First-principles data

Task: estimate the r²SCAN with spin–orbit coupling result for holes in the valence band of magnesium nickel boride MgNi3B2 (P6422) (remark: The undoped crystal's own electrons and holes change the coefficient by 10 μV/K or more up to 10²¹ per cm³ at 300 K, up to 10²¹ at 600 K and up to 10²¹ at 900 K, and the second set's often at heavier doping and lower temperature too. Those values hang on the overlap, and on giving electrons and holes the same relaxation time. r2SCAN can close a real gap).
Answer: Seebeck coefficient at 900 K (doping 1e+18 per cm³) 26 μV/K, Seebeck coefficient at 900 K (doping 1e+19 per cm³) 26 μV/K, Seebeck coefficient at 900 K (doping 1e+20 per cm³) 28 μV/K and Seebeck coefficient at 900 K (doping 1e+21 per cm³) 38 μV/K

Task: estimate the HSE06 with spin–orbit coupling result for n-type conduction in SrYAgTe2Se (Cmcm).
Answer: Seebeck coefficient at 900 K (doping 1e+18 per cm³) -579 μV/K, Seebeck coefficient at 900 K (doping 1e+19 per cm³) -383 μV/K, Seebeck coefficient at 900 K (doping 1e+20 per cm³) -198 μV/K and Seebeck coefficient at 900 K (doping 1e+21 per cm³) -67 μV/K

Task: estimate the HSE06 with spin–orbit coupling result for electrons in TiO2 (Pnma).
Answer: Seebeck coefficient at 900 K (doping 1e+18 per cm³) -801 μV/K, Seebeck coefficient at 900 K (doping 1e+19 per cm³) -603 μV/K, Seebeck coefficient at 900 K (doping 1e+20 per cm³) -405 μV/K and Seebeck coefficient at 900 K (doping 1e+21 per cm³) -210 μV/K

Task: estimate the r²SCAN+U with spin–orbit coupling result for n-type conduction in zinc nickel oxide Zn2Ni3O8 (C2/m) (remark: The undoped crystal's own electrons and holes change the coefficient by 10 μV/K or more up to 10¹⁹ per cm³ at 900 K, and the second set's often at heavier doping and lower temperature too. Those values hang on the gap, and on giving electrons and holes the same relaxation time. HSE06 gives these bands a gap of 2.32 eV).
Answer: Seebeck coefficient at 900 K (doping 1e+18 per cm³) -354 μV/K, Seebeck coefficient at 900 K (doping 1e+19 per cm³) -605 μV/K, Seebeck coefficient at 900 K (doping 1e+20 per cm³) -436 μV/K and Seebeck coefficient at 900 K (doping 1e+21 per cm³) -242 μV/K

Q: What does r²SCAN with spin–orbit coupling give for electrons in Sr6SnO8 (Fm-3m)?
A: The Seebeck coefficient at 900 K (doping 1e+18 per cm³) is -520 μV/K, the Seebeck coefficient at 900 K (doping 1e+19 per cm³) is -324 μV/K and the Seebeck coefficient at 900 K (doping 1e+20 per cm³) is -145 μV/K.

Q: What does r²SCAN with spin–orbit coupling give for holes in Li2HfO3 (C2/c)?
A: The Seebeck coefficient at 900 K (doping 1e+18 per cm³) is 846 μV/K, the Seebeck coefficient at 900 K (doping 1e+19 per cm³) is 648 μV/K, the Seebeck coefficient at 900 K (doping 1e+20 per cm³) is 451 μV/K and the Seebeck coefficient at 900 K (doping 1e+21 per cm³) is 262 μV/K.

Task: estimate the HSE06 with spin–orbit coupling result for electrons in Sr2InSbO6 (P21/c).
Answer: Seebeck coefficient at 900 K (doping 1e+18 per cm³) -501 μV/K, Seebeck coefficient at 900 K (doping 1e+19 per cm³) -306 μV/K and Seebeck coefficient at 900 K (doping 1e+20 per cm³) -130 μV/K

Q: What does r²SCAN with spin–orbit coupling give for n-type conduction in thulium rhodium carbide TmRh3C (Pm-3m) (remark: The undoped crystal's own electrons and holes change the coefficient by 10 μV/K or more up to 10²¹ per cm³ at 300 K, up to 10²¹ at 600 K and up to 10²¹ at 900 K, and the second set's often at heavier doping and lower temperature too. Those values, of which some even have their sign reversed, hang on the overlap, and on giving electrons and holes the same relaxation time. r2SCAN can close a real gap. In the DFT code and without spin-orbit coupling, HSE06 gives these bands no gap)?
A: The Seebeck coefficient at 900 K (doping 1e+18 per cm³) is 1 μV/K, the Seebeck coefficient at 900 K (doping 1e+19 per cm³) is 1 μV/K, the Seebeck coefficient at 900 K (doping 1e+20 per cm³) is -3 μV/K and the Seebeck coefficient at 900 K (doping 1e+21 per cm³) is -31 μV/K.

Task: estimate the HSE06 with spin–orbit coupling result for n-type conduction in C4H14O6P2Sn (P21/c).
Answer: Seebeck coefficient at 900 K (doping 1e+18 per cm³) -738 μV/K, Seebeck coefficient at 900 K (doping 1e+19 per cm³) -540 μV/K, Seebeck coefficient at 900 K (doping 1e+20 per cm³) -342 μV/K and Seebeck coefficient at 900 K (doping 1e+21 per cm³) -145 μV/K

Q: What does HSE06 with spin–orbit coupling give for holes in the valence band of AlB2-type hafnium diboride?
A: The Seebeck coefficient at 900 K (doping 1e+18 per cm³) is -29 μV/K, the Seebeck coefficient at 900 K (doping 1e+19 per cm³) is -29 μV/K, the Seebeck coefficient at 900 K (doping 1e+20 per cm³) is -30 μV/K and the Seebeck coefficient at 900 K (doping 1e+21 per cm³) is -33 μV/K.

Q: What does HSE06 with spin–orbit coupling give for n-type conduction in yttrium oxynitrate (YO(NO3)) (Pcca) (remark: The electrons are so heavy that they may hop rather than move in bands, which the calculation assumes)?
A: The Seebeck coefficient at 900 K (doping 1e+18 per cm³) is -850 μV/K, the Seebeck coefficient at 900 K (doping 1e+19 per cm³) is -651 μV/K, the Seebeck coefficient at 900 K (doping 1e+20 per cm³) is -453 μV/K and the Seebeck coefficient at 900 K (doping 1e+21 per cm³) is -253 μV/K.

Task: estimate the HSE06 with spin–orbit coupling result for electrons in NbRhGe (Pnma).
Answer: Seebeck coefficient at 900 K (doping 1e+18 per cm³) 14 μV/K, Seebeck coefficient at 900 K (doping 1e+19 per cm³) 14 μV/K, Seebeck coefficient at 900 K (doping 1e+20 per cm³) 12 μV/K and Seebeck coefficient at 900 K (doping 1e+21 per cm³) -12 μV/K